NiIrO4 (I41md) was studied in DFT (r2SCAN), where its unit-cell volume equals 237.4 Å³ and its number of atoms in the cell equals 24.